Computed values

La2MgCo2 (space group P4/mbm)
functional: r²SCAN
mean atoms-in-molecules (AIM) basin volume for La: 25.1 Å³
mean atoms-in-molecules (AIM) basin volume for Mg: 18.2 Å³
mean atoms-in-molecules (AIM) basin volume for Co: 25.7 Å³

Na2TaNbO6 (space group R3)
functional: GGA-PBEsol
G_VRH: 65.90 GPa
Hill Young's modulus EH: 168.4 GPa
highest Γ-point phonon frequency of the simulation cell: 919.9 1/cm
alloy formation enthalpy from the R3c parent compounds NaTaO3 and NaNbO3: 1.981 meV atom⁻¹
Poisson's ratio from the Hill-averaged bulk and shear moduli: 0.278
vL (polycrystal): 6.068 km s⁻¹

MgPt2In (space group I4/mmm), +3% biaxial strain in the (001) plane
functional: LDA
V/N: 16.2 A^3/atom

CuGePS (space group R3m)
functional: HSE
calculated bandgap energy: 0.65 eV